DFT results

r2SCAN+U predicts that MgTi8O16 (space group P1, triclinic) has a distance between the nearest titanium and oxygen atoms of 1.80 Å and a distance between the nearest magnesium and oxygen atoms of 1.91 Å. r²SCAN gives Ba2Sr3Mg3 (space group Immm) a distance between the nearest strontium and magnesium atoms of 3.60 Å and a distance between the nearest barium and magnesium atoms of 3.71 Å. r2SCAN+U predicts that NH4NiGa2(PO4)3·2H2O (space group C2/c, monoclinic) has a distance between the nearest hydrogen and oxygen atoms of 0.98 Å, a distance between the nearest nitrogen and hydrogen atoms of 1.02 Å, a distance between the nearest phosphorus and oxygen atoms of 1.52 Å, a distance between the nearest gallium and oxygen atoms of 1.84 Å and a distance between the nearest nickel and oxygen atoms of 2.02 Å. r2SCAN+U gives Fischer's salt (K3Co(NO2)6) a distance between the nearest nitrogen and oxygen atoms of 1.24 Å, a distance between the nearest cobalt and nitrogen atoms of 1.94 Å and a distance between the nearest potassium and oxygen atoms of 2.87 Å. r2SCAN+rVV10 gives Rb2Mg3GeAs4 (space group C222, orthorhombic) a distance between the nearest germanium and arsenic atoms of 2.51 Å, a distance between the nearest magnesium and arsenic atoms of 2.63 Å and a distance between the nearest rubidium and arsenic atoms of 3.61 Å. r²SCAN predicts that MoPt4 (space group I4/m, tetragonal) has a closest Pt–Pt contact distance of 2.74 Å and a distance between the nearest molybdenum and platinum atoms of 2.76 Å. r²SCAN gives Mg5Rh6Te (space group Cmmm, orthorhombic) a distance between the nearest rhodium and tellurium atoms of 2.64 Å and a distance between the nearest magnesium and rhodium atoms of 2.65 Å. r²SCAN gives Pd8Sb2Se (space group C2/m, monoclinic) a distance between the nearest palladium and selenium atoms of 2.55 Å and a distance between the nearest palladium and antimony atoms of 2.60 Å. r²SCAN predicts that Zr2PtSi2 (space group C2/m, monoclinic) has a closest Si–Si contact distance of 2.38 Å, a distance between the nearest platinum and silicon atoms of 2.41 Å and a distance between the nearest zirconium and silicon atoms of 2.74 Å. r2SCAN+rVV10 predicts that GdSe2S (space group Cmcm) has a closest Se–Se contact distance of 2.73 Å and a distance between the nearest gadolinium and sulfur atoms of 2.82 Å. r²SCAN gives V12Ga3P (space group Pmmm, orthorhombic) a closest V–V contact distance of 2.28 Å, a distance between the nearest vanadium and phosphorus atoms of 2.55 Å and a distance between the nearest vanadium and gallium atoms of 2.65 Å. r2SCAN+rVV10 gives BaAgSn2S6 (space group C2/c, monoclinic) a distance between the nearest tin and sulfur atoms of 2.41 Å, a distance between the nearest silver and sulfur atoms of 2.42 Å and a distance between the nearest barium and sulfur atoms of 3.25 Å.